crystal  theory  result
Ba₅Sb₄(100) deposited on BaSnO₃(100)  r²SCAN+rVV10 with HSE06 band edges  Ev(Ba₅Sb₄) - Ev(BaSnO₃) 3.15 eV; Ec(Ba₅Sb₄) - Ec(BaSnO₃) 1.28 eV
MgAl₂O₄(111) deposited on AgScO₂(0001)  r²SCAN+rVV10 with HSE06 band edges  Ev(MgAl₂O₄) - Ev(AgScO₂) -0.614 eV; Ec(MgAl₂O₄) - Ec(AgScO₂) 3.13 eV